HSE gives the neutral N self-interstitial (N_i) in Ta2Nb2VN5 [P-6m2, hexagonal] (40-atom cell) a density of states within about 0.4 eV of the Fermi energy of 0.090 states/eV per atom.
PBEsol+D3 predicts that Ca4As2HBr [R-3m, rhombohedral] has a bulk modulus K of 36 GPa.
r2SCAN+rVV10 shifted to the HSE06 gap gives CuSb2Xe2F16 [P21/c, monoclinic] an α_direct at λ = 589 nm of 0.00 per μm and a theoretical maximum power conversion efficiency of a 0.5 μm thick solar cell from direct absorption of 0.0 %.
r2SCAN+rVV10 gives Ba6Au2Al [Fmmm] a Ba 5p orbital occupancy per atom of 6.0, a band center ε_5p − EF of occupied Ba states of -14.34 eV, an Au 5d orbital occupancy per atom of 9.8, a band center ε_5d − EF of occupied Au states of -4.49 eV, an Al 3p orbital occupancy per atom of 3.3 and a band center ε_3p − EF of occupied Al states of -0.83 eV.
HSE06 with spin–orbit coupling predicts that holes in Pt3In7 [Im-3m, cubic] has a thermopower at 900 K for a doping level of 1e+18 cm⁻³ of -3 uV/K, a thermopower at 900 K for a doping level of 1e+19 cm⁻³ of -3 uV/K, a thermopower at 900 K for a doping level of 1e+20 cm⁻³ of -3 uV/K and a thermopower at 900 K for a doping level of 1e+21 cm⁻³ of -5 uV/K.
r²SCAN gives Zn4Ta2O9 [P-3c1] (at 300 K) a median mean free path (MFP) of heat-conducting phonons of 20 nm, a median speed of heat-carrying phonons of 2.7 km s⁻¹ and a thermal-conductivity-weighted median phonon lifetime of 6.9 ps.
r²SCAN predicts that the (10-12) surface of ScAl3C3 [P63/mmc] (ending in half a plane of C over Al) has a mean of the two principal surface stresses (tension positive) of -1.4 N/m.
r2SCAN with HSE06 band edges predicts that F on the O site (FO) in ordered Hf0.75Zr0.25O2 [P-1, triclinic] (site 2i at 0.43 0.35 0.83) (remark: further charges may be stable) has an unpaired electron count at charge +1 of 0.00 and an unpaired electron count at charge 0 of 1.
GAM gives an atomically thin sheet of gallium monotelluride [R-3m, rhombohedral] (3 layers) an E_vac − E_CBM of 3.86 eV.
r2SCAN+rVV10 shifted to the HSE06 gap predicts that Cs3TlNp2Se6 [C2/m] has a computed onset energy in excess of the band gap Eg of 0.21 eV, an α_direct at λ = 589 nm of 6.5 per μm and a theoretical maximum power conversion efficiency of a 0.5 μm thick solar cell from direct absorption of 26.3 %.
r²SCAN gives Ag2ZnIn2S5 [C2221, orthorhombic] (temperature: 300) a lattice thermal conductivity κL in the c direction at 300 K from the phonon BTE with the r2SCAN functional of 1.10 W m-1 K-1.
r2SCAN+rVV10 predicts that CsPuBr2Cl6 [P-1, triclinic] has a distance to the convex hull of 52 meV/atom, a cohesive energy of 3.10 eV per atom, a calculated density of 4.00 g/cm^3 and a spin-orbit-corrected formation energy per atom of -1.602 eV per atom.
PET-MAD-S 1.6 (machine-learned potential) predicts that Zr2Mo3N5 [P-6m2, hexagonal] has an atomic volume of 11.0 Å3/atom.
r²SCAN predicts that a LaAg8Al4(110) slab [I4/mmm, tetragonal] (top layer 2 Ag, then 2 Ag and 2 Al and, on the other side, top layer LaAl2, then 2 Ag) has an averaged surface energy E_surf of 1.15 J/m² and a mean direction-averaged surface stress (tensile positive) of 1.1 N/m.
HSE06 with spin–orbit coupling gives holes in orthorhombic CuS [Cmcm] a thermopower at 300 K for a doping level of 1e+18 cm⁻³ of 5 uV/K, a thermopower at 300 K for a doping level of 1e+19 cm⁻³ of 5 uV/K, a thermopower at 300 K for a doping level of 1e+20 cm⁻³ of 5 uV/K and a thermopower at 300 K for a doping level of 1e+21 cm⁻³ of 3 uV/K.
r²SCAN gives Ba3Au3Zn8 [C2/m, monoclinic] a g(EF) of 0.36 per eV per atom.